DFT results

Within r2SCAN + spin-orbit coupling, holes in K3SiTe3 (space group C2/m) is found to have an absolute Seebeck coefficient S(T = 900 K) at doping level N = 1e+18 cm⁻³ of 674 uV/K, an absolute Seebeck coefficient S(T = 900 K) at doping level N = 1e+19 cm⁻³ of 476 uV/K, an absolute Seebeck coefficient S(T = 900 K) at doping level N = 1e+20 cm⁻³ of 282 uV/K and an absolute Seebeck coefficient S(T = 900 K) at doping level N = 1e+21 cm⁻³ of 108 uV/K.

VMo2 (space group Cmcm) was studied in DFT-r2SCAN, where its hyperbolic window width equals 0.00 eV and its mean imaginary part of the interband dielectric function from 800 to 2500 nm equals 40.

Within r2SCAN+rVV10, the (101) facet of Cu3In3Ga2P2S6 (space group P-42c) is found to have a surface energy of 0.7 J/m2.

Within r2SCAN shifted to the HSE06 gap, LaMnN3 (space group C2/m) is found to have a static refractive index n(0) of 3.00, an electronic dielectric constant of 8.97, a n at 589 nm of 3.54, a long-wavelength Δn of 0.988, a refractive-index anisotropy at 589 nm of 1.529 and a direct absorption edge (α = 1 μm⁻¹) of 2.36 eV.

Within DFT-r2SCAN, LuPd2Ge (space group Pnma) is found to have an unscreened plasma frequency of 2.54 eV, a square root of the mean-square Fermi velocity of 4.01 ×10⁵ m/s, a ρ_0 × λ of 32.5 ×10⁻¹⁶ Ω m², an ω_p,min of 2.18 eV, a maximum Drude plasma frequency of 3.12 eV and a ρλ product along the best axis of 21.9 ×10⁻¹⁶ Ω m².

Mg-site vanadium in MgCdSe2 (space group P3m1) was studied in r2SCAN+rVV10 with HSE06 band edges, where its ZPL energy for hole capture by the 0 charge state equals 1.47 eV, its d_FC (hole capture, initial charge state 0) equals 0.45 eV, its average phonon energy for hole capture in charge state 0 equals 24 meV, its Huang–Rhys factor S (lower bound, hole capture, q = 0) equals 19.0, its classical activation barrier to radiationless hole capture at a centre of charge 0 equals 0.57 eV and its photoluminescence peak energy for radiative recombination of a valence-band hole with the defect in charge state 0 equals 1.01 eV.

Within HSE06 + spin-orbit coupling, electrons in the conduction band of AlAsS3 (space group C2/m) is found to have an absolute Seebeck coefficient S(T = 600 K) at doping level N = 1e+18 cm⁻³ of -633 uV/K, an absolute Seebeck coefficient S(T = 600 K) at doping level N = 1e+19 cm⁻³ of -435 uV/K, an absolute Seebeck coefficient S(T = 600 K) at doping level N = 1e+20 cm⁻³ of -240 uV/K and an absolute Seebeck coefficient S(T = 600 K) at doping level N = 1e+21 cm⁻³ of -73 uV/K.

Within DFT-r2SCAN, Ti2Nb2C3 (space group C2/m) is found to have a density of 6.25 g/cm³, a decomposition energy ΔE_d (compound minus competing phases) of 11 meV atom⁻¹, a cohesive energy of 7.25 eV atom⁻¹ and a DOS at E_F of 0.32 per eV per atom.

MgTi2Pd9 (space group P4/mmm) was studied in DFT-r2SCAN, where its K_0 equals 172 GPa.

Within DFT-r2SCAN, PdAuSe4 (space group P2/m) (remark: metallic, and in good metals electrons carry most of the heat) is found to have a bulk/shear modulus ratio of 1.74, a P-wave velocity V_P of 2.90 km/s, a sound velocity v_T (shear mode) of 1.65 km/s, an average sound speed v_avg of 1.84 km/s, a Θ_D of 193 K and a theoretical minimum κ_L of 0.43 W/(m K).

Within DFT-r2SCAN, a neutral V_C center in Y4C7 (space group P2_1/c) (lattice site 4e, (x, y, z) = (0.41, 0.1, 0.64), at the C-rich chemical potential) is found to have a defect formation enthalpy ΔH_f of 1.3 eV.

Within DFT-r2SCAN, Ni5Ru2 (space group C2/c) is found to have an enthalpy of formation of 0.1 eV atom⁻¹.

vanadium(IV) oxyfluoride (space group Cc) was studied in r2SCAN+U, where its shear modulus G equals 39 GPa and its modulus of elasticity equals 79 GPa.

Within DFT-r2SCAN, AgIn5O8 (space group F-43m) (600 K) is found to have an upper cut-off frequency enclosing 50% of the integrated spectral thermal conductivity κ(ω) of 80 cm-1 and an upper cut-off frequency enclosing 90% of the integrated spectral thermal conductivity κ(ω) of 259 cm-1.

Within r2SCAN+D3(BJ), a 2D form of Te2As2S (2L, parallel, top-layer Te over bottom-layer As) is found to have a bilayer binding energy of 0.338 J/m2.

Within r2SCAN+rVV10 with HSE06 band edges, Pna21 BeSiN2(010) on P-4m2 InGaSb2(100) [zincblende (110)] is found to have a VBO (BeSiN2 relative to InGaSb2) of -2.75 eV and a CBO (BeSiN2 relative to InGaSb2) of 3.64 eV.

Within DFT-r2SCAN, the (100) facet of linnaeite (cobalt(II,III) sulfide) (terminated by half a layer of Co over 2 S) is found to have a vacuum work function of 5.4 eV.

AcCoNbO6 (space group C2) was studied in DFT-HSE06, where its calculated band-gap energy equals 3.1 eV.

Within PET-OMAD-S (machine-learned potential), hcp Ru (space group P63/mmc) is found to have a K_0 of 326 GPa. In the lab, Ru (P63/mmc) shows a bulk modulus of 320.8 GPa (hcp).

Bi2SnF8 (space group C2/m) was studied in DFT-r2SCAN, where its E_g (r2SCAN, no SOC) equals 4.46 eV.

Within r2SCAN + spin-orbit coupling, electrons in TaCoGe (space group Pnma) (remark: The undoped crystal's own electrons and holes change the coefficient by 10 μV/K or more up to 10²¹ per cm³ at 300 K, up to 10²¹ at 600 K and up to 10²¹ at 900 K, and the second set's often at heavier doping and lower temperature too. Those values, of which some even have their sign reversed, hang on the overlap, and on giving electrons and holes the same relaxation time. HSE06 gives these bands no gap) is found to have an absolute Seebeck coefficient S(T = 300 K) at doping level N = 1e+18 cm⁻³ of 5 uV/K, an absolute Seebeck coefficient S(T = 300 K) at doping level N = 1e+19 cm⁻³ of 5 uV/K, an absolute Seebeck coefficient S(T = 300 K) at doping level N = 1e+20 cm⁻³ of 1 uV/K and an absolute Seebeck coefficient S(T = 300 K) at doping level N = 1e+21 cm⁻³ of -31 uV/K.

MgNi11 (space group C2/m) was studied in DFT-r2SCAN, where its enthalpy of formation equals 0.0 eV atom⁻¹.

Within DFT-r2SCAN, FeCoGa2 (space group I4/mmm) is found to have an elastic tensor component C11 of 279 GPa, an elastic tensor component C12 of 84.1 GPa, an elastic tensor component C13 of 125 GPa, an elastic tensor component C33 of 185 GPa, an elastic tensor component C44 of 89.5 GPa and an elastic tensor component C66 of 84.7 GPa.

Within r2SCAN+U, TaV2O6 (space group Amm2) is found to have a m_e* of 5.50 m_0.